First-principles data

MgZnSe2 [Pmc21] / PBEsol / mean electron effective mass: 0.14 m_e